Simulation summary

We ran r²SCAN+rVV10 on sodium hafnate (Na₂HfO₃) (C2/m) and found that its cell volume is 289.7 Å³ and its number of formula units Z is 4.

We ran r2SCAN on Ce₅Si₃ (I4/mcm) and found that its cell volume is 799.7 Å³ and its number of atoms in the cell is 32.

We ran r2SCAN on Pt₆InBi (P4/mmm) and found that its cell volume is 134.9 Å³ and its number of formula units Z is 1.

We ran r2SCAN on NaEuAu₅Si₃ (P4mm) and found that its cell volume is 198.2 Å³, its number of formula units Z is 1 and its volume per atom is 19.82 Å³.